Calculated properties

With PET-OMat-S (machine-learned potential), we obtain for AlSi2NbO8 in #119 a unit cell volume (24 atoms) of 240.7 Å³ and a volume per atom of 10.03 Å³.